Q: What does a learned potential, on slabs that it relaxed and DFT didn't give for Y2Ni2O7 (Fd-3m, no. 227)?
A: The mean surface energy of the equilibrium shape, from slabs that a learned potential relaxed and DFT didn't is 1.59 J/m², the share of the equilibrium shape on its main form of face, from slabs that a learned potential relaxed and DFT didn't is 38 %, the flatness of the equilibrium shape, from slabs that a learned potential relaxed and DFT didn't is 1, the elongation of the equilibrium shape, from slabs that a learned potential relaxed and DFT didn't is 1 and the sphericity of the equilibrium shape, from slabs that a learned potential relaxed and DFT didn't is 0.95.